Simulation summary

Crystal & Symmetry & Case & Method & Result \\
\hline
cubic KSbF$_{6}$ & - & - & DFT (r2SCAN) & mean K Bader volume 20.8 Å^3; mean Sb Bader volume 8.1 Å^3; mean F Bader volume 16.6 Å^3 \\
(331) antifluorite Rb$_{2}$O surface & Fm$\bar{3}$m & outermost layer Rb, subsurface O & r2SCAN+rVV10 & theoretical surface gap 0.97 eV \\